DFT results

Within r2SCAN+rVV10, Ba6RhP2I3 (C2/m) is found to have a mean net atomic charge of Ba from Bader analysis of 1.30 e, a mean net atomic charge of Rh from Bader analysis of -1.59 e, a mean net atomic charge of P from Bader analysis of -1.86 e and a mean net atomic charge of I from Bader analysis of -0.82 e. Hf2ON2 (I4/mmm) (at 300 K) was studied in r2SCAN, where its ω at 50% κph accumulation equals 57 1/cm and its ω at 90% κph accumulation equals 213 1/cm. Within r2SCAN, the (110) surface of zinc diarsenide (P2_1/c, No. 14) (outermost layer 2 Zn, subsurface As) is found to have an out-of-plane displacement of outer zinc atoms (positive away from the slab centre) of -0.49 Å. Within r2SCAN+U+rVV10, the (11-20) surface of Cs4MnCl6 (R-3c, No. 167) is found to have a surface energy σ of 0.23 J/m^2. TaNiIrGa (I-4m2, No. 119) was studied in r2SCAN, where its incompressibility equals 235 GPa. MgTi2Pd4Zn (R-3m, No. 166) was studied in r2SCAN, where its volume equals 15.2 Å^3/atom. FeF6 (C2/c, No. 15) was studied in r2SCAN+U+rVV10, where its T_MFA equals 94 K and its Curie-Weiss temperature θCW equals 94 K. Sr3RhTiO7 (I4mm, No. 107) was studied in r2SCAN, where its plasma frequency ωp equals 2.17 eV, its root-mean-square Fermi velocity equals 3.66 ×10⁵ m/s, its λ × ρ0 equals 39.9 ×10⁻¹⁶ Ω m², its minimum plasma energy ħω_p equals 0.06 eV, its ħω_p (max) equals 2.66 eV and its electrical resistivity times electron mean free path (ρ·λ) for transport along the best axis equals 26.6 ×10⁻¹⁶ Ω m². Within r2SCAN, FeRuIrGa (F-43m, No. 216) is found to have a bare conduction-electron plasma energy Ep of 4.96 eV, a ħω of the lowest plasmon of 20.27 eV, a solar absorptance αs (opaque) of 45 %, a visible light transmittance of a 10 nm film of 15 % and an avg. Im ε_inter for λ from 800 to 2500 nm of 14. PtVS2 (P6_3/mmc, No. 194) was studied in r2SCAN, where its bare conduction-electron plasma energy Ep equals 3.72 eV, its minimum unscreened ħω_p over polarizations equals 1.51 eV, its ħω of the lowest plasmon equals 23.31 eV, its solar absorptance αs (opaque) equals 53 %, its visible light transmittance of a 10 nm film equals 34 % and its hyperbolic bandwidth equals 0.00 eV. Within r2SCAN, Zr2PdPt9 (P4/mmm, No. 123) is found to have a 4d-projected electron count per Zr site in the occupied bands of 2.9, a DOS-weighted average of E − EF over occupied Zr 4d states of -3.77 eV, a 4d-projected electron count per Pd site in the occupied bands of 9.3, a DOS-weighted average of E − EF over occupied Pd 4d states of -2.42 eV, a 5d-projected electron count per Pt site in the occupied bands of 8.9 and a DOS-weighted average of E − EF over occupied Pt 5d states of -3.48 eV. Within derived from a search for surface states (r2SCAN), SrAs2O6 (P-31m, No. 162) (remark: may differ on a face or cut of like energy) is found to have a surface-to-bulk band gap ratio (semilocal DFT) of 83 %. ZrCuGa (P63/mmc) was studied in r2SCAN, where its small-sphere absorption in water over the 400–700 nm range equals 15 μm²/μm³ and its small-sphere absorption in water over the 700–1350 nm range equals 6.8 μm²/μm³. Within r2SCAN, AgGaP2O7 (P2_1/c, No. 14) is found to have an electron effective mass mn* (density of states) of 0.50 m0, a Nc at 300 K of 8.9e+18 per cm³, a ΔE to next CB of 1.16 eV, a hole effective mass mh* of 18 m0, an effective hole mass for density of states calculations of 15 m0 and an effective density of states in the valence band at 300 K of 1.4e+21 per cm³. Within optPBE-vdW, HfZrNi4Si4 (Cmme) (2 + 2 superlattice) is found to have a D(E) averaged from about 0.4 eV below to about 0.4 eV above EF of 0.588 states/eV per atom. Within r2SCAN, CaAg3O4 (Pm-3n, No. 223) is found to have a highest O NQR frequency of 2.06 MHz.